DFT results

When Sc₁₁Ru₄ [Fm3̄m] is calculated with r²SCAN, the volume of the unit cell is 2371 Å³ and the number of atoms in the cell is 120.
When Pd₇Ni [Fm3̄m] is calculated with EAM (force field), the unit cell volume (32 atoms) is 460.2 Å³ and the volume per atom is 14.38 Å³.
We ran LAK on Ni₃Cu₃Sn₂ [Amm2] and found that its unit cell volume is 223.4 Å³ and its number of atoms in the cell is 16.
When Ta4ReMo2Ir [Pmmm] is calculated with GGA-PBEsol, the unit cell volume is 128.6 Å³ and the number of formula units Z is 1.
When Ba₈AuGe₂ [C2/m] is calculated with r²SCAN, the volume of the conventional unit cell is 937.9 Å³ and the number of formula units Z is 2.
When Ba2LuScAu2Te6 [C2/m] is calculated with r²SCAN, the unit-cell volume (24 atoms) is 748.2 Å³.
When CaTaTe₃ [P6₃/mmc] is calculated with GGA-PBEsol, the cell volume V (10 atoms) is 291.3 Å³ and the volume per atom is 29.13 Å³.
We ran r²SCAN on Hf₂TiO₆ [Pbcn] and found that its unit-cell volume (36 atoms) is 411.8 Å³ and its volume per atom is 11.44 Å³.
When Y6Bi3TeSe2 [C2/m] is calculated with GGA-PBEsol, the volume of the conventional unit cell is 658.9 Å³, the number of formula units Z is 2 and the volume per atom is 27.46 Å³.
We ran SevenNet-0 (machine-learned potential) on ScAu₄Al [F4̄3m] and found that its unit-cell volume is 462.0 Å³ and its number of atoms in the cell is 24.
We ran r2SCAN+rVV10 on Mg5Zn7O12 [Pm] and found that its cell volume (24 atoms) is 281.5 Å³.
When BaFeCoAs₂ [I4̄m2] is calculated with PET-OMat-S (machine-learned potential), the unit cell volume (10 atoms) is 198.9 Å³.